{"compound": "Ti2ZnN", "space_group": "Cmcm", "system": "interstitial Cl", "method": "r²SCAN", "binding energy of a single interstitial Cl atom [eV]": -1.00, "excess volume of the cell with one added Cl atom over the pristine cell [Å3]": 15.4, "net spin moment change of the simulation cell after inserting one chlorine atom [μB]": 0.00}